First-principles data

Q: What does r2SCAN give for monoclinic CaNbF7 (space group P2_1/m, No. 11)?
A: The isochoric heat capacity (50 K) is 35.1 J/(mol K), the isochoric heat capacity (100 K) is 85.5 J/(mol K), the isochoric heat capacity (200 K) is 152.1 J/(mol K), the isochoric heat capacity (298 K) is 183.6 J/(mol K), the isochoric heat capacity (600 K) is 212.4 J/(mol K) and the isochoric heat capacity (1000 K) is 219.6 J/(mol K).